First-principles data

r2SCAN meta-GGA gives TiTa4C4 [I4/m] a volume of the unit cell (18 atoms) of 217.5 Å³. r2SCAN+rVV10 gives Pt2TiSiS6 [C2/m] a volume of the unit cell of 827.6 Å³, a number of formula units Z of 4 and a volume per atom of 20.69 Å³. rVV10 gives BaV6O11 [P63/mmc] a volume of the unit cell of 397.1 Å³ and a number of formula units Z of 2. PET-OMat-S (machine-learned potential) gives TiNbCu3 [I4mm] a volume of the unit cell of 142.3 Å³ and a number of atoms in the cell of 10. r2SCAN+rVV10 predicts that V2Se3S [P-6m2] has a volume of the unit cell (12 atoms) of 238.1 Å³. GGA-PBEsol gives Ga3Al2Bi3Sb2 [C2] a volume of the unit cell (Z = 2) of 611.3 Å³. r2SCAN+rVV10 gives YSc2N3 [P-3m1] a volume of the unit cell of 74.24 Å³ and a number of formula units Z of 1. MACE-MPA-0+D3(BJ) (machine-learned potential) predicts that Ba6HfSn3O14 [Amm2] has a volume of the unit cell (48 atoms) of 755.6 Å³.